We ran DFT-r2SCAN on CuV(PO₄)₂ in P2₁/m and found that its energy separation to the next valence band of the same spin is 0.00 eV. When Li₃Sc₂NpSe₆ in C2/m is calculated with DFT-r2SCAN, the energy separation to the next valence band of the same spin is 0.03 eV. When AcMn₃Cr₄O₁₂ in Im3̄ is calculated with r2SCAN+U, the energy separation to the next valence band of the same spin is 0.00 eV. When NaMnVSe₃ in P2₁/m is calculated with DFT-r2SCAN, the energy separation to the next valence band of the same spin is 0.16 eV. We ran r2SCAN+U on CeAsO4 in P21/c and found that its energy separation to the next valence band of the same spin is 0.00 eV and its depth of the opposite-spin valence-band top below the VBM is 2.63 eV. When Cs2MoBr5Cl in Fmm2 is calculated with r2SCAN+U+rVV10, the energy separation to the next valence band of the same spin is 0.01 eV. We ran r2SCAN+U on Rb₂NaCeCl₆ in Fm3̄m and found that its energy separation to the next valence band of the same spin is 2.30 eV and its depth of the opposite-spin valence-band top below the VBM is 2.31 eV. We ran r2SCAN+U on CuCrO2 in R-3m and found that its energy separation to the next valence band of the same spin is 0.00 eV. When Ra₃Nb₂VO₉ in P3̄m1 is calculated with r2SCAN+U, the energy separation to the next valence band of the same spin is 0.09 eV. We ran DFT-r2SCAN on BePuF5 in C2/c and found that its energy separation to the next valence band of the same spin is 0.00 eV. When RbSnVBr₆ in P312 is calculated with r2SCAN+U+rVV10, the energy separation to the next valence band of the same spin is 0.13 eV. We ran r2SCAN+U on Li₂ScTiO₄ in Imm2 and found that its energy separation to the next valence band of the same spin is 2.69 eV.